Simulation summary

monoclinic K3VO3S in P2_1/m was studied in HSE, where its calculated E_gap equals 4.3 eV.
Within r²SCAN+U, inverse trirutile Cr2MoO6 (absolute temperature 600 K) is found to have a κL along a in a single 100 nm grain of 7.2 W/(m·K), a lattice thermal conductivity κL of an individual 100 nm crystallite along the b axis of 7.2 W/(m·K) and a phonon thermal conductivity in the c direction inside one 100 nm grain of 7.4 W/(m·K).
rhombohedral In6AlAs7 in R3 was studied in HSE, where its calculated minimum vertical gap between the valence and conduction bands equals 0.77 eV and its bandgap calculated with spin–orbit coupling (SOC) equals 0.64 eV.
GeSiC2 in R3m was studied in PET-OMAD-S (machine-learned potential) (remark: without LO-TO splitting), where its highest-frequency Γ mode without LO–TO splitting equals 801 1/cm.
tetragonal La2MgIr3As4 in P-4m2 was studied in r²SCAN, where its NN Ir–As separation equals 2.46 angstrom, its NN Mg–As separation equals 2.63 angstrom and its NN La–As separation equals 3.27 angstrom.
Within HSE06 + spin-orbit coupling, ZnSnSbAs in Cc is found to have a σ/τ (no doping, third principal direction, T = 300 K) of 7.5e-05 ×10¹⁸ per Ω m s, a σ/τ (no doping, third principal direction, T = 600 K) of 0.017 ×10¹⁸ per Ω m s and a σ/τ (no doping, third principal direction, T = 900 K) of 0.13 ×10¹⁸ per Ω m s.
Within r²SCAN+U, monoclinic SrLaMnTaO6 in Pc is found to have a √⟨u²⟩ per Cartesian component for Sr at 0 K of 0.041 angstrom, a √⟨u²⟩ per Cartesian component for La at 0 K of 0.035 angstrom, a √⟨u²⟩ per Cartesian component for Mn at 0 K of 0.042 angstrom, a √⟨u²⟩ per Cartesian component for Ta at 0 K of 0.027 angstrom and a √⟨u²⟩ per Cartesian component for O at 0 K of 0.059 angstrom.
trigonal Cs3H2Br in P-3m1 was studied in GGA-PBEsol, where its average volume per atom equals 36 Å³ per atom.
potassium(110) [Im-3m] on lanthanum bromide (10-10) [P6_3/m] was studied in r²SCAN+rVV10, where its minimum distance across the interface d_min equals 3.20 angstrom and its interface dipole potential equals -1.39 eV.
monoclinic Ag2Zn5Ga4 in C2/m was studied in r²SCAN, where its bare Drude plasma energy equals 6.25 eV, its lowest principal unscreened plasma frequency equals 5.08 eV, its lowest plasmon energy equals 11.77 eV, its plasmonic quality factor −ε1/ε2 at 633 nm equals 1.1, its solar energy absorption of an opaque layer equals 19 % and its T_lum (film thickness 10 nm) equals 12 %.
Within r²SCAN+rVV10, GeSeTe in P1 is found to have an effective mass of electrons of 0.41 m_e.
A (11-20) slab of rhombohedral CaMgAu2 in R-3m (film 7.0 angstroms in thickness) was studied in BLYP, where its near-Fermi-level density of states (DOS, window half-width ≈ 0.2 eV) equals 0.382 states/eV per atom.
Within r²SCAN, Ga2Al3O8 in C2/m (+2% biaxial strain in the (010) plane) (remark: without LO-TO splitting) is found to have a highest-frequency Γ mode without LO–TO splitting of 758 1/cm.
cubic SnN2 in Pa-3 was studied in GGA-PBEsol, where its softest optical mode frequency at q = 0 (negative if unstable) equals 144.9 1/cm, its lattice thermal conductivity (κxx + κyy + κzz)/3 at 300 K equals 51.04 W/(m·K) and its isotropic average of the lattice thermal conductivity tensor at 300 K in the absence of isotopic disorder equals 57.96 W/(m·K).
cubic RaSrInSbO6 in F-43m was studied in r²SCAN, where its E_above_hull equals 32 meV per atom, its atomization energy per atom equals 4.86 eV/atom, its mass density equals 7.58 g/cm^3 and its heat of formation with spin-orbit effects included equals -2.333 eV/atom.
Within r²SCAN, orthorhombic Zr3C in Immm is found to have an average Bader charge of Zr of 0.83 e and an average Bader charge of C of -2.49 e.